DFT results

VNa2SiO5 (P4/nmm, no. 129)
functional: r2SCAN+U
net moment per formula unit: 0.00 μB

MgSrSi (P4/nmm, no. 129)
functional: r2SCAN meta-GGA
magnetic moment per formula unit: 0.00 μB

Ni3CoIr4Zr4Hf4 (P-43m, no. 215)
functional: r2SCAN meta-GGA
remark: another spin order may be lower
net moment: 2.04 μB/formula unit

Zr2RuN2 (I4/mmm)
functional: r2SCAN meta-GGA
magnetic moment: 0.00 μB/formula unit

CrCoO4 (Cmcm, no. 63)
functional: HSE06 hybrid DFT
total magnetic moment: 0.00 μB per formula unit

SnGaAg3O5 (P21/c, no. 14)
functional: r2SCAN+rVV10
net moment: 0.00 μB/formula unit

In2Co3B2 (Cmmm, no. 65)
functional: HSE06 hybrid DFT
remark: another spin order may be lower
net magnetic moment: 3.49 μB/formula unit

Pt2YKSb2 (P63/mmc, no. 194)
functional: DFT (PBEsol)
total spin moment: 0.00 μB/formula unit

Pu2CaF7 (R-3m, no. 166)
functional: r2SCAN+U
total spin moment: 11.0 μB per formula unit

Nb2Fe3Al (P63/mmc)
functional: r2SCAN meta-GGA
magnetic moment per formula unit: 0.00 μB

BeMn6Nb6Si3As2 (P321, no. 150)
functional: r2SCAN meta-GGA
magnetic moment: 0.00 μB/formula unit

Os6Ru45Re2Ta2Ca (P-6m2, no. 187)
functional: r2SCAN meta-GGA
magnetic moment: 0.00 μB per formula unit